Calculated properties

C₃Nb₂Ta (C2/m) by r2SCAN → unscreened Drude plasma frequency ħω_p 6.83 eV, smallest principal Drude plasma energy ħω_p 6.51 eV, position of the lowest plasmon resonance 18.24 eV, plasmonic quality factor −ε1/ε2 at 633 nm 0.49, αs (opaque sample) 35 %, daylight transmittance of a 10 nm film 44 %
MgY₆Zn₂ (Immm) by r2SCAN → unscreened Drude plasma frequency ħω_p 1.64 eV, smallest principal Drude plasma energy ħω_p 1.28 eV, position of the lowest plasmon resonance 12.26 eV, plasmonic quality factor −ε1/ε2 at 633 nm 0.54, αs (opaque sample) 40 %, daylight transmittance of a 10 nm film 37 %
Ni₅Si₃ (P6₃/mcm) by r2SCAN → unscreened Drude plasma frequency ħω_p 3.62 eV, smallest principal Drude plasma energy ħω_p 3.11 eV, position of the lowest plasmon resonance 19.49 eV, αs (opaque sample) 47 %, daylight transmittance of a 10 nm film 26 %, hyperbolic bandwidth 0.00 eV
BiSY₂ (R3̄m) by r2SCAN+rVV10 → unscreened Drude plasma frequency ħω_p 3.71 eV, smallest principal Drude plasma energy ħω_p 3.12 eV, position of the lowest plasmon resonance 15.71 eV, onset of interband transitions 0.44 eV, αs (opaque sample) 58 %, daylight transmittance of a 10 nm film 45 %
Ba3Pt7Ag2 (R-3m) by r2SCAN → unscreened Drude plasma frequency ħω_p 2.79 eV, smallest principal Drude plasma energy ħω_p 2.05 eV, position of the lowest plasmon resonance 11.27 eV, plasmonic quality factor −ε1/ε2 at 633 nm 0.02, αs (opaque sample) 46 %, daylight transmittance of a 10 nm film 21 %
Al₃AuGe₂La₃ (P6̄2m) by r2SCAN → unscreened Drude plasma frequency ħω_p 2.67 eV, smallest principal Drude plasma energy ħω_p 2.03 eV, position of the lowest plasmon resonance 13.65 eV, αs (opaque sample) 43 %, daylight transmittance of a 10 nm film 18 %, hyperbolic bandwidth 0.00 eV
AgAuBa₄ (P4/mmm) by r2SCAN → unscreened Drude plasma frequency ħω_p 2.89 eV, smallest principal Drude plasma energy ħω_p 2.70 eV, position of the lowest plasmon resonance 7.90 eV, plasmonic quality factor −ε1/ε2 at 633 nm 1.0, αs (opaque sample) 47 %, daylight transmittance of a 10 nm film 67 %
Ca3Ni4B4N3 (I4/mmm) by r2SCAN → unscreened Drude plasma frequency ħω_p 3.47 eV, smallest principal Drude plasma energy ħω_p 1.51 eV, position of the lowest plasmon resonance 13.26 eV, αs (opaque sample) 52 %, daylight transmittance of a 10 nm film 34 %, hyperbolic bandwidth 0.20 eV
Sc4InSnC2 (P-6m2) by r2SCAN → unscreened Drude plasma frequency ħω_p 4.30 eV, smallest principal Drude plasma energy ħω_p 0.35 eV, position of the lowest plasmon resonance 13.01 eV, plasmonic quality factor −ε1/ε2 at 633 nm 0.09, αs (opaque sample) 47 %, daylight transmittance of a 10 nm film 37 %
MgNbRh₂ (I4/mmm) by r2SCAN → unscreened Drude plasma frequency ħω_p 4.29 eV, smallest principal Drude plasma energy ħω_p 2.23 eV, position of the lowest plasmon resonance 10.97 eV, αs (opaque sample) 42 %, daylight transmittance of a 10 nm film 20 %, hyperbolic bandwidth 0.00 eV
Ga₅RhZr₃ (P6̄2m) by r2SCAN → unscreened Drude plasma frequency ħω_p 3.17 eV, smallest principal Drude plasma energy ħω_p 2.90 eV, position of the lowest plasmon resonance 15.73 eV, αs (opaque sample) 48 %, daylight transmittance of a 10 nm film 17 %, hyperbolic bandwidth 0.00 eV
B₄Ca₂CoIr₂Rh₂ (Fmmm) by r2SCAN → unscreened Drude plasma frequency ħω_p 3.26 eV, smallest principal Drude plasma energy ħω_p 2.34 eV, position of the lowest plasmon resonance 7.90 eV, αs (opaque sample) 49 %, daylight transmittance of a 10 nm film 25 %, hyperbolic bandwidth 0.12 eV
Ag2AuSiSe4 (I-42m) by r2SCAN+rVV10 → unscreened Drude plasma frequency ħω_p 2.18 eV, smallest principal Drude plasma energy ħω_p 1.85 eV, position of the lowest plasmon resonance 1.36 eV, photon-energy span of the clear window above the plasmon 0.00 eV, αs (opaque sample) 72 %, daylight transmittance of a 10 nm film 63 %
ScCo6Si6 (P6/mmm) by r2SCAN → unscreened Drude plasma frequency ħω_p 3.65 eV, smallest principal Drude plasma energy ħω_p 2.00 eV, position of the lowest plasmon resonance 20.63 eV, plasmonic quality factor −ε1/ε2 at 633 nm 0.04, αs (opaque sample) 47 %, daylight transmittance of a 10 nm film 43 %
Ag₂ScSn (Pmmn) by r2SCAN → unscreened Drude plasma frequency ħω_p 3.59 eV, smallest principal Drude plasma energy ħω_p 2.89 eV, position of the lowest plasmon resonance 11.34 eV, plasmonic quality factor −ε1/ε2 at 633 nm 0.08, αs (opaque sample) 43 %, daylight transmittance of a 10 nm film 26 %
Ca2LaMgN (P4/mmm) by r2SCAN+rVV10 → unscreened Drude plasma frequency ħω_p 2.25 eV, smallest principal Drude plasma energy ħω_p 2.05 eV, position of the lowest plasmon resonance 7.08 eV, αs (opaque sample) 55 %, daylight transmittance of a 10 nm film 36 %, hyperbolic bandwidth 0.00 eV